LuScCu<sub>2</sub>O<sub>2</sub>S<sub>2</sub> (#99) | MACE-MPA-0 (machine-learned potential) | unit cell volume (Z = 1) 111.4 Å³
PbO-type iron telluride | vdW-DF3-opt2 | unit cell volume 84.00 Å³ | number of atoms in the cell 4
potassium bismuthate (KBiO<sub>3</sub>) (#167) | SevenNet-0 (machine-learned potential) | unit cell volume (hexagonal axes) 464.9 Å³ | number of atoms in the cell 30 | volume per atom 15.50 Å³
MgInB<sub>4</sub> (#191) | mBEEF | unit cell volume (Z = 1) 61.38 Å³
C<sub>18</sub>H<sub>5</sub>F<sub>5</sub> (#2) | r²SCAN+rVV10 | unit cell volume 646.8 Å³ | number of formula units Z 2
SrIF (P4/nmm) | r²SCAN+rVV10 | unit cell volume (Z = 2) 158.3 Å³
SnGe<sub>2</sub>Se<sub>6</sub> (#15) | PBEsol | unit cell volume (36 atoms) 994.4 Å³
Pd<sub>3</sub>Bi<sub>2</sub>CuSn<sub>2</sub> (#25) | PBEsol | unit cell volume (8 atoms) 165.3 Å³ | volume per atom 20.66 Å³
Ta3As (Pm-3n) | r2SCAN | unit cell volume (8 atoms) 135.0 Å³
cubic lead titanate | SCAN | unit cell volume 60.29 Å³ | number of atoms in the cell 5
GeHfO<sub>4</sub> (#11) | PBEsol | unit cell volume 212.3 Å³ | number of atoms in the cell 12
ordered Mo<sub>0.5</sub>W<sub>0.5</sub>O<sub>3</sub> (#99) | PET-OMAD-S (machine-learned potential) | unit cell volume (8 atoms) 111.5 Å³
K<sub>5</sub>LiSe<sub>3</sub> (#189) | PBE | unit cell volume 325.0 Å³ | number of formula units Z 1
wurtzite AlN (P63mc) | PBE | unit cell volume (4 atoms) 42.52 Å³
Pt<sub>7</sub>Pd<sub>2</sub> (#162) | r2SCAN | unit cell volume 137.0 Å³ | number of formula units Z 1
Fr<sub>3</sub>IrF<sub>6</sub> (#225) | r2SCAN | unit cell volume 914.4 Å³ | number of formula units Z 4
Cd<sub>3</sub>SnS<sub>2</sub>Se<sub>2</sub> (#25) | PBEsol | unit cell volume (Z = 1) 174.2 Å³ | volume per atom 21.78 Å³
Mg<sub>3</sub>Ni<sub>3</sub>MnO<sub>8</sub> (#166) | r²SCAN+U | unit cell volume (hexagonal axes) 437.0 Å³ | number of atoms in the cell 45
BaSrCa<sub>2</sub>Au<sub>4</sub>In<sub>4</sub> (#12) | PBEsol | unit cell volume 614.6 Å³ | number of formula units Z 2
LiV<sub>4</sub>OF<sub>7</sub> (#99) | r²SCAN+U | unit cell volume (13 atoms) 150.0 Å³
LaNiIn<sub>2</sub>Si (#44) | HSE06 | unit cell volume 212.5 Å³ | number of formula units Z 2
BaAlSiN<sub>3</sub> (#4) | r²SCAN+rVV10 | unit cell volume (Z = 2) 151.8 Å³ | volume per atom 12.65 Å³
orthorhombic strontium plumbate (#62) | SevenNet-0 (machine-learned potential) | unit cell volume (20 atoms) 307.5 Å³
GaInF4 (C2/c) | PET-MAD-S 1.6 (machine-learned potential) | unit cell volume 339.8 Å³ | number of formula units Z 4